Simulation summary

Rh5Pt4Ga4 [I4/m] was studied in DFT-r2SCAN, where its ρλ figure of merit along the worst transport axis equals 16.4 ×10⁻¹⁶ Ω m².
Within DFT-r2SCAN, MgPdAuGa [Pmmm, orthorhombic] is found to have a ρλ figure of merit along the worst transport axis of 10.2 ×10⁻¹⁶ Ω m².
Within DFT-r2SCAN, Ta2NiRh [P4mm] is found to have a ρλ figure of merit along the worst transport axis of 29.4 ×10⁻¹⁶ Ω m².
Within r2SCAN+rVV10, Rb4RhAsCl12 [P4/mmm, tetragonal] is found to have a ρλ figure of merit along the worst transport axis of 416 ×10⁻¹⁶ Ω m² and a current spin polarization of -38 %.
Sc6RhIn5 [Cmmm, orthorhombic] was studied in DFT-r2SCAN, where its ρλ figure of merit along the worst transport axis equals 45.2 ×10⁻¹⁶ Ω m².
Ba2AgIn4Sn3 [P-4m2, tetragonal] was studied in DFT-r2SCAN, where its ρλ figure of merit along the worst transport axis equals 113 ×10⁻¹⁶ Ω m².
La3Pd3Al8 [Immm, orthorhombic] was studied in DFT-r2SCAN, where its ρλ figure of merit along the worst transport axis equals 37.7 ×10⁻¹⁶ Ω m².
Within DFT-r2SCAN, Ag2Zn3 [R-3m, rhombohedral] is found to have a ρλ figure of merit along the worst transport axis of 9.82 ×10⁻¹⁶ Ω m².
Zr2Rh2Zn [Immm, orthorhombic] was studied in DFT-r2SCAN, where its ρλ figure of merit along the worst transport axis equals 15.7 ×10⁻¹⁶ Ω m².
Pd5Pt [Cmmm, orthorhombic] was studied in DFT-r2SCAN, where its ρλ figure of merit along the worst transport axis equals 6.38 ×10⁻¹⁶ Ω m² and its current spin polarization equals -3 %.
NiPd9Pt2 [P4/mmm] was studied in DFT-r2SCAN, where its ρλ figure of merit along the worst transport axis equals 8.77 ×10⁻¹⁶ Ω m² and its current spin polarization equals 11 %.
Within DFT-r2SCAN, CaLa8Rh4 [C2/m, monoclinic] is found to have a ρλ figure of merit along the worst transport axis of 45.5 ×10⁻¹⁶ Ω m².
Within DFT-r2SCAN, Co2NiRh [I-4m2, tetragonal] is found to have a ρλ figure of merit along the worst transport axis of 8.06 ×10⁻¹⁶ Ω m² and a current spin polarization of 33 %.
Ti [P6/mmm] was studied in DFT-r2SCAN, where its ρλ figure of merit along the worst transport axis equals 20.4 ×10⁻¹⁶ Ω m².
RhIrIn2 [Pmmm, orthorhombic] was studied in DFT-r2SCAN, where its ρλ figure of merit along the worst transport axis equals 23.3 ×10⁻¹⁶ Ω m².
NbRhIrPt [Pmmm, orthorhombic] was studied in DFT-r2SCAN, where its ρλ figure of merit along the worst transport axis equals 11.2 ×10⁻¹⁶ Ω m².